crystal; symmetry; method; result
Mo-Rh-Ga compound MoRh₆Ga; P4/mmm, tetragonal; DFT-r2SCAN; "volume of the conventional unit cell 111.1 Å³; number of formula units Z 1"
tetragonal Na₃PS₄; P4̄2₁c, tetragonal; DFT (LDA); volume of the conventional unit cell (16 atoms) 315.0 Å³
stannite ZnCu₂GeS₄; -; PET-OMAD-S (machine-learned potential); "volume of the conventional unit cell 290.7 Å³; number of atoms in the cell 16"
Cr-Mo-Ru-Al compound CrMoRu₆Al₄; Amm2, orthorhombic; OFR2; "volume of the conventional unit cell 320.4 Å³; number of atoms in the cell 24"